Simulation summary

Within r²SCAN, tetragonal Ge in P4₃2₁2, #96 is found to have a rms displacement at 298 K (Ge, c) of 0.089 Å and a rms displacement at 298 K (Ge, perpendicular to c) of 0.086 Å.
Within r2SCAN+rVV10, tetragonal PdK₂Cl₄ in P4/mmm, #123 is found to have a rms displacement at 298 K (K, c) of 0.142 Å, a rms displacement at 298 K (K, perpendicular to c) of 0.163 Å, a rms displacement at 298 K (Pd, c) of 0.140 Å, a rms displacement at 298 K (Pd, perpendicular to c) of 0.125 Å, a rms displacement at 298 K (Cl, c) of 0.171 Å and a rms displacement at 298 K (Cl, perpendicular to c) of 0.138 Å.
Within r2SCAN+U, orthorhombic Cr₂Ca₃O₇ in Cmc2₁, #36 is found to have a rms displacement at 298 K (O, a) of 0.082 Å, a rms displacement at 298 K (O, b) of 0.082 Å and a rms displacement at 298 K (O, c) of 0.085 Å.